Computed values

Task: estimate the GGA-PBEsol result for SrPd₆Sn₄ (#187).
Answer: bulk modulus B 121 GPa